formula & symmetry & theory & remark & net magnetic moment [μB/formula unit] \\
\hline
Co4Pd6Pt4Be & I4/mmm & PBEsol & the magnetic order is undecided & 0.00 \\
RbMnOF3 & Pbam & PBE+U & another spin order may be lower & 3.0 \\
Mo2Pt3 & Immm & r2SCAN & - & 0.00 \\
NiCO3 & R-3c & LAK & - & 0.00 \\
SiBrF3 & Aem2 & rev-vdW-DF2 & - & 0.00 \\
Ca5Lu4Ge10 & Cmmm & r2SCAN & - & 0.00 \\
NbCo4Pt & F-43m & r2SCAN & - & 6.62 \\
Na3RuF7 & Cm & PBEsol & another spin order may be lower & 2.00 \\